Calculations on Al3W2V4 in P-1, No. 2 with r²SCAN yield an imaginary part of the interband dielectric function at 3 eV of 20 and an imaginary part of the interband dielectric function at 5 eV of 11. With r²SCAN, we obtain for TiIr6Ga5 in Immm an imaginary part of the interband dielectric function at 0.5 eV of 39, an imaginary part of the interband dielectric function at 0.75 eV of 27, an imaginary part of the interband dielectric function at 1 eV of 25, an imaginary part of the interband dielectric function at 1.25 eV of 24, an imaginary part of the interband dielectric function at 1.5 eV of 19 and an imaginary part of the interband dielectric function at 2 eV of 18. Calculations on Ga2InCa4 in R-3m, No. 166 with r²SCAN yield an imaginary part of the interband dielectric function at 0.5 eV of 57, an imaginary part of the interband dielectric function at 0.75 eV of 36, an imaginary part of the interband dielectric function at 1 eV of 27, an imaginary part of the interband dielectric function at 1.25 eV of 36, an imaginary part of the interband dielectric function at 1.5 eV of 24 and an imaginary part of the interband dielectric function at 2 eV of 16. Calculations on Ti5CN4 in Immm, No. 71 with r²SCAN yield an imaginary part of the interband dielectric function at 3 eV of 5.9 and an imaginary part of the interband dielectric function at 5 eV of 8.8. With r²SCAN, we obtain for AgIrTi4 in P4/mmm, No. 123 an imaginary part of the interband dielectric function at 0.5 eV of 24, an imaginary part of the interband dielectric function at 0.75 eV of 53, an imaginary part of the interband dielectric function at 1 eV of 38, an imaginary part of the interband dielectric function at 1.25 eV of 32, an imaginary part of the interband dielectric function at 1.5 eV of 42 and an imaginary part of the interband dielectric function at 2 eV of 26. Calculations on Ga4Pd2Hf3 in C2/m, No. 12 with r²SCAN yield an imaginary part of the interband dielectric function at 3 eV of 14 and an imaginary part of the interband dielectric function at 5 eV of 11. With r²SCAN, we obtain for ZrMoSi in Pmmn an imaginary part of the interband dielectric function at 3 eV of 20 and an imaginary part of the interband dielectric function at 5 eV of 8.6. Calculations on Au2Ag in I4_1/amd, No. 141 with r²SCAN yield an imaginary part of the interband dielectric function at 3 eV of 7.0 and an imaginary part of the interband dielectric function at 5 eV of 4.3. Calculations on ordered AuIn0.5Ga0.5 in P2_1/m, No. 11 with r²SCAN yield an imaginary part of the interband dielectric function at 0.5 eV of 93, an imaginary part of the interband dielectric function at 0.75 eV of 72, an imaginary part of the interband dielectric function at 1 eV of 70, an imaginary part of the interband dielectric function at 1.25 eV of 47, an imaginary part of the interband dielectric function at 1.5 eV of 40 and an imaginary part of the interband dielectric function at 2 eV of 23. Calculations on Fe4MgP12 in Im-3, No. 204 with r²SCAN yield an imaginary part of the interband dielectric function at 3 eV of 18 and an imaginary part of the interband dielectric function at 5 eV of 18. Calculations on RhCoFe4Si2 in P-4m2, No. 115 with r²SCAN yield an imaginary part of the interband dielectric function at 3 eV of 13 and an imaginary part of the interband dielectric function at 5 eV of 8.4. Calculations on NbSe3 in P21/m with r2SCAN+rVV10 yield an imaginary part of the interband dielectric function at 0.5 eV of 9.6, an imaginary part of the interband dielectric function at 0.75 eV of 6.7, an imaginary part of the interband dielectric function at 1 eV of 7.5, an imaginary part of the interband dielectric function at 1.25 eV of 6.3, an imaginary part of the interband dielectric function at 1.5 eV of 7.1 and an imaginary part of the interband dielectric function at 2 eV of 9.7. Calculations on V3Ta2Si in P6_3/mmc, No. 194 with r²SCAN yield an imaginary part of the interband dielectric function at 0.5 eV of 95, an imaginary part of the interband dielectric function at 0.75 eV of 47, an imaginary part of the interband dielectric function at 1 eV of 35, an imaginary part of the interband dielectric function at 1.25 eV of 39, an imaginary part of the interband dielectric function at 1.5 eV of 35 and an imaginary part of the interband dielectric function at 2 eV of 28. Calculations on Sn4Mg in P2_1/c, No. 14 with r²SCAN yield an imaginary part of the interband dielectric function at 3 eV of 14 and an imaginary part of the interband dielectric function at 5 eV of 4.6. Calculations on CaYPt4Si4 in P4mm with r²SCAN yield an imaginary part of the interband dielectric function at 3 eV of 8.6 and an imaginary part of the interband dielectric function at 5 eV of 7.6. With r²SCAN, we obtain for silicon-III an imaginary part of the interband dielectric function at 0.5 eV of 4.2, an imaginary part of the interband dielectric function at 0.75 eV of 1.9, an imaginary part of the interband dielectric function at 1 eV of 1.8, an imaginary part of the interband dielectric function at 1.25 eV of 2.1, an imaginary part of the interband dielectric function at 1.5 eV of 2.3 and an imaginary part of the interband dielectric function at 2 eV of 4.3. With r²SCAN, we obtain for Zr7In in Fm-3m an imaginary part of the interband dielectric function at 0.5 eV of 122, an imaginary part of the interband dielectric function at 0.75 eV of 65, an imaginary part of the interband dielectric function at 1 eV of 42, an imaginary part of the interband dielectric function at 1.25 eV of 32, an imaginary part of the interband dielectric function at 1.5 eV of 27 and an imaginary part of the interband dielectric function at 2 eV of 13. Calculations on La5Te5S in C2/m, No. 12 with r2SCAN+rVV10 yield an imaginary part of the interband dielectric function at 0.5 eV of 11, an imaginary part of the interband dielectric function at 0.75 eV of 14, an imaginary part of the interband dielectric function at 1 eV of 6.8, an imaginary part of the interband dielectric function at 1.25 eV of 3.0, an imaginary part of the interband dielectric function at 1.5 eV of 1.8 and an imaginary part of the interband dielectric function at 2 eV of 2.4. With r²SCAN, we obtain for BiAu2Ag2 in C2/m, No. 12 an imaginary part of the interband dielectric function at 0.5 eV of 72, an imaginary part of the interband dielectric function at 0.75 eV of 63, an imaginary part of the interband dielectric function at 1 eV of 48, an imaginary part of the interband dielectric function at 1.25 eV of 36, an imaginary part of the interband dielectric function at 1.5 eV of 33 and an imaginary part of the interband dielectric function at 2 eV of 22. With r²SCAN, we obtain for Al3Ni2CoHf3 in P-62m, No. 189 an imaginary part of the interband dielectric function at 0.5 eV of 41, an imaginary part of the interband dielectric function at 0.75 eV of 29, an imaginary part of the interband dielectric function at 1 eV of 17, an imaginary part of the interband dielectric function at 1.25 eV of 20, an imaginary part of the interband dielectric function at 1.5 eV of 25 and an imaginary part of the interband dielectric function at 2 eV of 31. With r²SCAN, we obtain for Zr3Cu4Ga2 in C2/m an imaginary part of the interband dielectric function at 0.5 eV of 73, an imaginary part of the interband dielectric function at 0.75 eV of 48, an imaginary part of the interband dielectric function at 1 eV of 38, an imaginary part of the interband dielectric function at 1.25 eV of 26, an imaginary part of the interband dielectric function at 1.5 eV of 22 and an imaginary part of the interband dielectric function at 2 eV of 15. Calculations on In4Rh4Y3 in Immm, No. 71 with r²SCAN yield an imaginary part of the interband dielectric function at 3 eV of 10 and an imaginary part of the interband dielectric function at 5 eV of 5.4. Calculations on CuPt6Sb in P4/mmm, No. 123 with r²SCAN yield an imaginary part of the interband dielectric function at 3 eV of 18 and an imaginary part of the interband dielectric function at 5 eV of 6.2. Calculations on AuTi3C in P2_1/m, No. 11 with r²SCAN yield an imaginary part of the interband dielectric function at 3 eV of 13 and an imaginary part of the interband dielectric function at 5 eV of 8.3. Calculations on Ag4Mg5 in I4/mmm, No. 139 with r²SCAN yield an imaginary part of the interband dielectric function at 3 eV of 6.4 and an imaginary part of the interband dielectric function at 5 eV of 1.9. With r²SCAN, we obtain for BaInGe in P3m1 an imaginary part of the interband dielectric function at 3 eV of 13 and an imaginary part of the interband dielectric function at 5 eV of 7.6. With r²SCAN, we obtain for Fe4VTa in F-43m, No. 216 an imaginary part of the interband dielectric function at 3 eV of 17 and an imaginary part of the interband dielectric function at 5 eV of 9.8. With r2SCAN+rVV10, we obtain for Bi2GaIn6 in Amm2, No. 38 an imaginary part of the interband dielectric function at 3 eV of 11 and an imaginary part of the interband dielectric function at 5 eV of 2.4. With r²SCAN, we obtain for Ga12Cu6Ca in R-3m, No. 166 an imaginary part of the interband dielectric function at 3 eV of 11 and an imaginary part of the interband dielectric function at 5 eV of 5.1. With r²SCAN, we obtain for Al13Au9La4 in P-6m2, No. 187 an imaginary part of the interband dielectric function at 3 eV of 14 and an imaginary part of the interband dielectric function at 5 eV of 7.0. Calculations on Sn4Zn2Li3 in P6_3/mmc, No. 194 with r²SCAN yield an imaginary part of the interband dielectric function at 0.5 eV of 42, an imaginary part of the interband dielectric function at 0.75 eV of 20, an imaginary part of the interband dielectric function at 1 eV of 16, an imaginary part of the interband dielectric function at 1.25 eV of 14, an imaginary part of the interband dielectric function at 1.5 eV of 11 and an imaginary part of the interband dielectric function at 2 eV of 15. Calculations on Co5Mo in P-62m, No. 189 with r²SCAN yield an imaginary part of the interband dielectric function at 0.5 eV of 94, an imaginary part of the interband dielectric function at 0.75 eV of 49, an imaginary part of the interband dielectric function at 1 eV of 37, an imaginary part of the interband dielectric function at 1.25 eV of 43, an imaginary part of the interband dielectric function at 1.5 eV of 42 and an imaginary part of the interband dielectric function at 2 eV of 37.